Calculated properties

## NdB6 (Pm-3m)
r2SCAN results
cell volume: 70.35 Å³
number of formula units Z: 1
volume per atom: 10.05 Å³

## Zr3WN6 (Cmc21)
r2SCAN results
unit cell volume: 500.9 Å³
number of atoms in the cell: 40

## Sc3Ni3SiAs2 (P-62m)
r2SCAN results
conventional cell volume: 133.8 Å³
number of formula units Z: 1

## Sr2CdSe2F2 (P-4m2)
PET-MAD-S 1.6 (machine-learned potential) results
conventional cell volume (Z = 1): 156.7 Å³

## ScHfV2Si2 (P-3m1)
r2SCAN results
conventional cell volume: 99.42 Å³
number of formula units Z: 1

## K2Li2MgZnTe4 (Cm)
r2SCAN results
cell volume V: 610.7 Å³
number of atoms in the cell: 20

## Ta2BP (P63/mmc)
HSE06 results
volume of the unit cell: 110.9 Å³
number of formula units Z: 2

## Cu7Ge2 (C2/m)
r2SCAN results
unit cell volume (18 atoms): 219.8 Å³
volume per atom: 12.21 Å³

## Sr3Co2O5Br2 (I4/mmm)
LDA results
cell volume V: 364.0 Å³
number of formula units Z: 2
volume per atom: 15.17 Å³

## LaAlSe3 (Pm-3m)
LDA results
unit cell volume (Z = 1): 113.3 Å³

## CrAu8 (I4/mmm)
PBEsol results
cell volume: 301.9 Å³
number of formula units Z: 2

## Al2Te5 (C2/m)
r²SCAN+rVV10 results
conventional cell volume: 457.1 Å³
number of atoms in the cell: 14